Computed values

AlBiO3 in R3m, neutral O vacancy defect, O-rich / r2SCAN (remark: Another defect let the crystal relax to a form that is 3 meV per atom lower, so the crystal is unstable at 0 K, and these numbers are for the undistorted form) / defect formation energy 5.10 eV
potassium metagallate in Pna2_1 / r2SCAN / largest coupling of a longitudinal thickness vibration 2.0 % / largest longitudinal piezoelectric strain coefficient 9.3 pC/N / largest longitudinal piezoelectric stress coefficient 0.39 C/m² / largest transverse coefficient e31,f of a clamped film 0.71 C/m² / largest longitudinal piezoelectric voltage coefficient 111.2 mV m/N / largest harvesting figure e31,f²/ε 6.5 GPa
InAuPtMg in P4mm / r2SCAN / colour CIELAB (L*) 88 / colour CIELAB (a*) -3 / colour CIELAB (b*) 8 / colour CIELAB (C*) 8
L12 Pd3V, +0.8% biaxial strain parallel to (111) / MEAM (force field) (remark: not the ground state; without LO-TO splitting) / top optical phonon 258 cm⁻¹